Simulation summary

Task: estimate the r²SCAN result for LaCu₂InO₅ [Pc].
Answer: cell volume per atom 13.4 Å³ per atom

Task: estimate the GFN1-xTB (tight binding) result for Pb₅HgTe₆ [C2/m].
Answer: cell volume per atom 29.7 Å³ per atom